First-principles data

tetragonal Ba2 O7 Sn2 Sr1 [#139]
functional: r²SCAN
cell volume V (24 atoms): 362.6 Å³